When tetragonal FeCoPd₆ [P4/mmm, #123] is calculated with r2SCAN meta-GGA, the magnetic moment on the iron atom is 3.57 Bohr magnetons and the magnetic moment on the cobalt atom is 2.37 Bohr magnetons. We ran r2SCAN meta-GGA on tetragonal YScSn₆ [P4/mmm, #123] and found that its average volume per atom is 25.2 A^3/atom. We ran r2SCAN meta-GGA on La2Ni4PdP3 [P-4m2] and found that its mean Bader atomic volume of lanthanum is 19.2 Å3, its mean Bader atomic volume of nickel is 12.4 Å3, its mean Bader atomic volume of palladium is 16.9 Å3 and its mean Bader atomic volume of phosphorus is 17.5 Å3. We ran r2SCAN+rVV10 on Ag2MgTe2 [P-3m1] and found that its E_form is -0.42 eV atom⁻¹. We ran HSE06, as a correction to r2SCAN+rVV10 on monoclinic Gd₂HgO₄(100) surface [C2/m, #12] and found that its surface ionization potential from the HSE06 hybrid functional is 7.03 eV and its HSE06 electron affinity of the most stable surface is 3.33 eV. When tetragonal Ba₂Sc₂Sb₂S [I4/mmm, #139] is calculated with r2SCAN+rVV10, the DOS at the Fermi level (SOC included) is 0.93 per eV per atom. When cubic Sc₂NiGa [Fm-3m, #225] is calculated with r2SCAN meta-GGA, the E_form is -0.55 eV atom⁻¹. When Ir3Co [C2/m] (spins parallel) is calculated with vdW-DF2 (remark: doubtful), the average volume per atom is 14.9 A^3/atom.